Simulation summary

formula & space group & case & theory & result \\
\hline
PaSc2C2 & P-3m1 & - & r2SCAN meta-GGA & net spin moment 0.1 Bohr magnetons per atom \\
hexagonal Y$_{2}$FeIn$_{3}$ & #194 & - & r2SCAN meta-GGA & In quadrupolar coupling constant C$_{Q}$ (absolute value) 231 MHz; highest-frequency In NQR line 37.6 MHz \\
trigonal Ga$_{2}$BAsS$_{2}$ & #156 & - & r2SCAN+rVV10 & formation energy per atom -0.5 eV per atom \\
tetragonal Sr$_{2}$Ni$_{4}$SnSb$_{3}$ & #115 & neutral Sn-on-Sr antisite defect, 30-atom supercell & r2SCAN+rVV10 & DOS within ~0.4 eV of E$_{F}$ 0.526 states/eV per atom \\